{"formula": "6R-TaS2", "case": "Cd_Ta (site 2 of 2), site fraction 1/8", "xc": "r²SCAN+rVV10", "density of states within about 0.4 eV of the Fermi level [states/eV per atom]": 0.423}
{"formula": "Cu2MoO4", "sg": "P4/nbm", "xc": "HSE06 hybrid DFT", "calculated band gap [eV]": 3.29}
{"formula": "Mg6PtBi2", "sg": "P-62m", "xc": "r2SCAN meta-GGA", "states at the Fermi level [per eV per atom]": 0.45}
{"formula": "WMn8Ru3", "sg": "P3m1", "xc": "r2SCAN meta-GGA", "volume [Å³/atom]": 12.8}
{"formula": "Ag5ZnAl2", "sg": "Pbam", "xc": "r2SCAN meta-GGA", "mean Bader basin volume (Ag) [Å³]": 18.9, "mean Bader basin volume (Zn) [Å³]": 12.9, "mean Bader basin volume (Al) [Å³]": 11.1}
{"formula": "TlCuZrS3", "sg": "Cmcm", "xc": "r2SCAN meta-GGA", "bulk over shear modulus": 1.73, "longitudinal sound speed [km/s]": 3.77, "transverse sound speed [km/s]": 2.15, "mean sound speed [km/s]": 2.39, "Debye temperature [K]": 255, "minimum lattice thermal conductivity [W/(m K)]": 0.58}
{"formula": "ZnNiGeO4", "sg": "P4122", "xc": "r²SCAN+U", "mean Bader basin volume (Zn) [Å³]": 10.6, "mean Bader basin volume (Ni) [Å³]": 8.6, "mean Bader basin volume (Ge) [Å³]": 6.1, "mean Bader basin volume (O) [Å³]": 11.5}
{"formula": "Y2ZnAs", "sg": "Amm2", "xc": "r2SCAN meta-GGA", "elastic constant (C44) [GPa]": 48.8, "elastic constant (C55) [GPa]": 45.8, "elastic constant (C66) [GPa]": 83.7}